Q: What does WC give for cubic CaRh₄Y (#216)?
A: The DOS within ~0.4 eV of E_F is 0.879 states/eV per atom.

Task: estimate the r2SCAN+rVV10 shifted to the HSE06 gap result for orthorhombic CsKP₂Pt (#63).
Answer: long-wavelength refractive index 2.74, electronic contribution to the dielectric constant 7.51, n at 589 nm 3.72, long-wavelength refractive-index anisotropy 0.559, refractive-index anisotropy at 589 nm 1.816 and threshold energy for direct absorption of 1 per micrometer 2.06 eV